MnAl (Pm-3m)
functional: r2SCAN
remark: doubtful
unit cell volume: 27.74 Å³
number of formula units Z: 1

monoclinic LuAgTe2 (P2/m, no. 10)
functional: r2SCAN+rVV10
unit cell volume (Z = 2): 240.4 Å³

YRuAl3 (Pm-3m)
functional: r2SCAN
unit cell volume: 263.6 Å³
number of formula units Z: 3

tetragonal MgNb2Ir2 (P4/mbm, no. 127)
functional: PBEsol
unit cell volume (10 atoms): 170.2 Å³

tetragonal BaMgAg2In (I-4m2, no. 119)
functional: HSE06
unit cell volume (10 atoms): 272.0 Å³

rhombohedral BaNiF6 (barium hexafluoronickelate(IV)) (R-3m, no. 166)
functional: PBEsol
unit cell volume (hexagonal axes): 320.2 Å³
number of formula units Z: 3
volume per atom: 13.34 Å³

pyrite-type MgSe2
functional: LDA
unit cell volume: 262.8 Å³
number of atoms in the cell: 12
volume per atom: 21.90 Å³

monoclinic Nb3WS3Se4Te (Cm, no. 8)
functional: r2SCAN+D3(BJ)
unit cell volume (Z = 2): 515.0 Å³
volume per atom: 21.46 Å³

ZnCd4S2Te3 (R3m)
functional: r2SCAN
unit cell volume (hexagonal axes, 30 atoms): 892.6 Å³

tetragonal AgAlSiO4 (I-4, no. 82)
functional: SG4
unit cell volume: 186.4 Å³
number of formula units Z: 2

hexagonal AgBe71 (P-62m, no. 189)
functional: PBEsol
unit cell volume: 576.7 Å³
number of atoms in the cell: 72

orthorhombic PrNiIn4 (Cmcm, no. 63)
functional: r2SCAN
unit cell volume: 542.4 Å³
number of formula units Z: 4

cubic CuMg (Pm-3m, no. 221)
functional: PET-OMat-S (machine-learned potential)
unit cell volume: 31.03 Å³
number of formula units Z: 1

trigonal Cs2TaBr6 (P-3m1, no. 164)
functional: MS-PBEl
unit cell volume (Z = 1): 376.2 Å³

ZnLa2C2 (I4/mmm)
functional: OFR2
unit cell volume: 192.8 Å³
number of atoms in the cell: 10

CrB-type YGe
functional: HSE06
unit cell volume (8 atoms): 180.9 Å³

rhombohedral As3SeS2Cl3 (R3, no. 146)
functional: r2SCAN+D3(BJ)
unit cell volume (hexagonal axes): 619.8 Å³
number of formula units Z: 3

tetragonal Sr2LaAl2O7 (I4/mmm, no. 139)
functional: r2SCAN
unit cell volume (Z = 2): 288.2 Å³

trigonal Ga2AlN3 (P-3m1, no. 164)
functional: rSCAN
unit cell volume: 53.90 Å³
number of formula units Z: 1

PbZn2PAs (P4mm)
functional: SCAN
unit cell volume (5 atoms): 115.9 Å³

SrRuRhP2 (I-4m2)
functional: PET-MAD-S 1.6 (machine-learned potential)
unit cell volume (10 atoms): 188.3 Å³
volume per atom: 18.83 Å³

tetragonal Y3LiCu2 (P4/mmm, no. 123)
functional: r2SCAN+D3(BJ)+SOC
unit cell volume: 131.2 Å³
number of formula units Z: 1

monoclinic SrH3BO4 (Cc, no. 9)
functional: r2SCAN+rVV10
unit cell volume: 313.2 Å³
number of formula units Z: 4

trigonal HgZn2S2Te (P3m1, no. 156)
functional: PBE
unit cell volume: 152.8 Å³
number of formula units Z: 1

trigonal BaNiO2 (P3121, no. 152)
functional: rigid-ion Morse (force field)
unit cell volume: 207.0 Å³
number of formula units Z: 3

tetragonal WTeO6 (P4/mmm, no. 123)
functional: r2SCAN
unit cell volume: 107.9 Å³
number of formula units Z: 1

trigonal In5Ga2BN8 (P3m1, no. 156)
functional: MACE-MPA-0 (machine-learned potential)
unit cell volume (16 atoms): 220.6 Å³
volume per atom: 13.79 Å³

layered perovskite Sr2RuO4 (I4/mmm)
functional: LDA
unit cell volume (14 atoms): 181.7 Å³
volume per atom: 12.98 Å³

Ga7P2As3Sb2 (Cm)
functional: PBEsol
unit cell volume (Z = 2): 656.0 Å³

Mg3SiO (Pm-3m)
functional: MACE-MPA-0 (machine-learned potential)
unit cell volume (5 atoms): 77.21 Å³

hexagonal InPb2Bi (P-6m2, no. 187)
functional: r2SCAN+rVV10
unit cell volume: 117.7 Å³
number of atoms in the cell: 4
volume per atom: 29.43 Å³

cubic Nb3Ag (Pm-3m, no. 221)
functional: PBEsol
unit cell volume: 69.12 Å³
number of atoms in the cell: 4